Simulation summary

HSE gives the Mg–Mg complex (MgZr–MgZr) in monoclinic O2Zr (remark: the host may rearrange around Mg_Zr–Mg_Zr(0)) a binding energy Eb for neutral defects (isolated defects minus complex) of 1.15 eV.